{"formula": "Ga₂InSn₄", "sg": "Cmmm, No. 65", "xc": "r²SCAN", "E_above_hull [meV per atom]": 165, "cohesion energy [eV/atom]": 2.85, "total DOS at the Fermi energy [per eV per atom]": 0.48, "band-structure Sommerfeld coefficient γ_band [mJ/(mol K²)]": 7.91, "mass density [g cm⁻³]": 6.81, "formation energy per atom including spin-orbit coupling [eV/atom]": 0.167}
{"formula": "Ti3VS4", "sg": "P2/m", "xc": "r²SCAN", "E_above_hull [meV per atom]": 87, "cohesion energy [eV/atom]": 5.30, "total DOS at the Fermi energy [per eV per atom]": 0.57, "band-structure Sommerfeld coefficient γ_band [mJ/(mol K²)]": 10.72, "mass density [g cm⁻³]": 4.38}
{"formula": "CuGaAl", "sg": "P42/mmc", "xc": "r²SCAN", "E_above_hull [meV per atom]": 10, "cohesion energy [eV/atom]": 3.60, "total DOS at the Fermi energy [per eV per atom]": 0.28, "band-structure Sommerfeld coefficient γ_band [mJ/(mol K²)]": 1.95, "mass density [g cm⁻³]": 5.66}
{"formula": "antimony (Sb)", "sg": "I4₁/amd, No. 141", "experiment": "Sb (R-3m): Sommerfeld coefficient 0.112 mJ/(mol K²) (low-temperature calorimetry); Sb (amorphous, IV explosive): formation enthalpy 2.54 kcal/mol (298 K); Sb (phase not stated): density 6.691 g/cm³ (298 K, compressed); Sb (rhombohedral, R-3m): cohesive energy 2.75 eV per atom", "xc": "r2SCAN+rVV10", "E_above_hull [meV per atom]": 159, "cohesion energy [eV/atom]": 2.64, "total DOS at the Fermi energy [per eV per atom]": 0.51, "band-structure Sommerfeld coefficient γ_band [mJ/(mol K²)]": 1.20, "mass density [g cm⁻³]": 7.06, "formation energy per atom including spin-orbit coupling [eV/atom]": 0.161}